Simulation summary

Task: estimate the DFT-PBEsol result for Pd₄W (I4/mmm, No. 139) (remark: without LO-TO splitting).
Answer: highest zone-center phonon 213 cm⁻¹